Computed values

Q: What does r²SCAN+rVV10 give for intermetallic Zr₂InBi₂ in P4/mbm?
A: The states at the Fermi level per eV per atom of its element (Zr 4d) is 0.89, the states at the Fermi level per eV per atom of its element (In 5s) is 0.014, the states at the Fermi level per eV per atom of its element (In 5p) is 0.48, the states at the Fermi level per eV per atom of its element (Bi 6s) is 0.014 and the states at the Fermi level per eV per atom of its element (Bi 6p) is 0.16.